Simulation summary

crystal & symmetry & functional & remark & result & observed \\
\hline
BiNbO4 & C2/c, monoclinic & DFT-r2SCAN & - & hull distance 21 meV atom⁻¹; atomization energy per atom 5.63 eV per atom; mass per unit volume 7.26 g/cm³; E_form (SOC) -2.206 eV per atom & BiNbO4 (phase not stated): density 7.297 g/cm³ (from XRD lattice parameters) \\
La2PtAu & P4/mmm, tetragonal & DFT-r2SCAN & - & mass per unit volume 10.86 g/cm³; mean nearest-neighbour distance 3.189 Å; lattice parameter a 3.708 Å; c lattice constant 7.449 Å; average La-site bond length (14 nearest neighbors) 3.430 Å & - \\
Ta2Se & P4/nmm, tetragonal & r2SCAN+rVV10 & - & 400–700 nm absorption cross section per volume of a sphere in water in the small-particle limit 15 μm²/μm³; 700–1350 nm absorption cross section per volume of a sphere in water in the small-particle limit 4.4 μm²/μm³ & - \\
Na3PrNd2Te6 & C2/m, monoclinic & r2SCAN+rVV10 shifted to the HSE06 gap & 4f levels left out & theoretical optical absorption onset relative to E_g 0.94 eV; direct absorption onset at α = 10 μm⁻¹ 2.71 eV; α_dir(589 nm) 0.00 per μm; ideal solar cell efficiency for a 0.5 μm thick absorber with direct absorption only 5.8 % & - \\